Simulation summary

intermetallic Ni2PdBi4 [#12] was studied in r²SCAN, where its energy above hull equals 18 meV/atom, its cohesive energy equals 3.29 eV/atom, its states at Fermi level equals 0.44 per eV per atom, its unenhanced Sommerfeld coefficient equals 7.21 mJ/(mol K²), its density equals 10.97 g/cm³ and its formation energy with spin-orbit coupling equals -0.016 eV/atom.
TlSe-type TlInS2 [I4/mcm] was studied in r2SCAN+rVV10, harmonic, at constant volume, where its harmonic heat capacity at 298 K by r2SCAN equals 94.0 J/(mol K).
NZP-type BaTi4(PO4)6 was studied in r²SCAN, where its vibrational entropy (50 K) equals 38 J/(mol K), its vibrational entropy (100 K) equals 136 J/(mol K), its vibrational entropy (200 K) equals 360 J/(mol K), its vibrational entropy (298 K) equals 560 J/(mol K), its vibrational entropy (600 K) equals 1026 J/(mol K) and its vibrational entropy (1000 K) equals 1432 J/(mol K).
Within PBEsol+DMFT, a (100)-oriented surface of cobalt aluminum boride (Co3Al2B2) [#65] (4.4 Å film) is found to have an electronic heat capacity coefficient γ of 39.298 mJ/(mol K²).
Within PBEsol+DMFT, intermetallic Fe3Cu4 [#146] (on the lattice of Fe3Ni4) is found to have an electronic heat capacity coefficient γ of 140.84 mJ/(mol K²).
Within r2SCAN, harmonic, B2 PdBe [Pm-3m] is found to have a ratio of the lowest phonon gap's upper edge to its lower (1 if there is no gap) by r2SCAN of 1.67, a zero-point energy by r2SCAN of 49.5 meV per atom and a vibrational entropy at 298 K by r2SCAN of 48.6 J/(mol K).
ferrobustamite (Ca5FeSi6O18) was studied in r2SCAN+U, where its isochoric heat capacity (50 K) equals 63 J/(mol K), its isochoric heat capacity (100 K) equals 201 J/(mol K), its isochoric heat capacity (200 K) equals 396 J/(mol K), its isochoric heat capacity (298 K) equals 510 J/(mol K), its isochoric heat capacity (600 K) equals 660 J/(mol K) and its isochoric heat capacity (1000 K) equals 711 J/(mol K).
Within r²SCAN, intermetallic Ba2Ni4InSn [#164] is found to have an energy above hull of 134 meV/atom, a cohesive energy of 3.78 eV/atom, a states at Fermi level of 0.69 per eV per atom, an unenhanced Sommerfeld coefficient of 13.12 mJ/(mol K²), a density of 6.61 g/cm³ and a formation energy with spin-orbit coupling of -0.243 eV/atom.
Within r²SCAN, intermetallic Ti4WIr [#164] is found to have an energy above hull of 56 meV/atom, a cohesive energy of 6.01 eV/atom, a states at Fermi level of 1.09 per eV per atom, an unenhanced Sommerfeld coefficient of 15.42 mJ/(mol K²), a density of 9.99 g/cm³ and a formation energy with spin-orbit coupling of -0.367 eV/atom.
dysprosium rhodium silicide (DyRh2Si2) [#139] was studied in r²SCAN, where its energy above hull equals 0.0 meV/atom, its states at Fermi level equals 0.43 per eV per atom, its unenhanced Sommerfeld coefficient equals 5.05 mJ/(mol K²) and its density equals 8.72 g/cm³.
Within r2SCAN+rVV10, Cu2MnSnTe4 [I-42m] is found to have a vibrational entropy (50 K) of 60.8 J/(mol K), a vibrational entropy (100 K) of 144.8 J/(mol K), a vibrational entropy (200 K) of 263.2 J/(mol K), a vibrational entropy (298 K) of 338.4 J/(mol K), a vibrational entropy (600 K) of 475.2 J/(mol K) and a vibrational entropy (1000 K) of 576.8 J/(mol K).
Within r²SCAN, LaPd2GeP [I4mm] is found to have an energy above hull of 42 meV/atom, a cohesive energy of 4.88 eV/atom, a states at Fermi level of 0.38 per eV per atom, an unenhanced Sommerfeld coefficient of 4.50 mJ/(mol K²) and a density of 8.16 g/cm³.